Sb2Cl7F3 (space group C2) was studied in r2SCAN+D4, where its cell volume V (48 atoms) equals 1269 Å³ and its volume per atom equals 26.43 Å³.

HfSi3C2Ge2 (space group P3m1) was studied in PET-MAD-S 1.6 (machine-learned potential), where its cell volume V equals 118.1 Å³ and its number of formula units Z equals 1.

Cs2BeO2 (space group I4/mmm) was studied in PBEsol+D3(BJ), where its cell volume V (Z = 2) equals 227.2 Å³.

Within DFT-HSE06, FeSi-type RuSi (space group P213) is found to have a unit cell volume (Z = 4) of 102.7 Å³.

Within HSE06+D3(BJ), C12H12Br4CuN2 (space group P-1) is found to have a unit cell volume of 374.1 Å³ and a number of atoms in the cell of 31.

Within SevenNet-0 (machine-learned potential), Ba3Sr2CaO6 (space group P-62m) is found to have a unit-cell volume of 228.7 Å³ and a number of atoms in the cell of 12.

Within DFT-PBE, Pb2SSe (space group Pmmn) is found to have a cell volume of 227.7 Å³ and a number of formula units Z of 2.

NbGe3 (space group P222_1) was studied in DFT-r2SCAN, where its cell volume equals 1438 Å³ and its number of atoms in the cell equals 80.

Within rev-vdW-DF2, TaNbWS6 (space group Cm) is found to have a cell volume of 345.2 Å³ and a number of formula units Z of 2.

ordered WGe0.25Si1.75 (space group P4mm) was studied in DFT-PBEsol, where its cell volume (12 atoms) equals 162.6 Å³ and its volume per atom equals 13.55 Å³.

BaLi2Se2 (space group I4/mmm) was studied in DFT-PBE, where its conventional cell volume (Z = 2) equals 232.8 Å³ and its volume per atom equals 23.28 Å³.

CdHg3ZnS5 (space group R3m) was studied in r2SCAN+D3(BJ), where its unit cell volume (hexagonal axes) equals 725.0 Å³ and its number of formula units Z equals 3.